| Compound | Symmetry | Functional | Unit cell volume [Å³] | Number of atoms in the cell | Volume per atom [Å³] |
|---|---|---|---|---|---|
| WMoNaK₃O₈ | P3m1, #156 | DFT-PBEsol | 239.0 | 14 | 17.07 |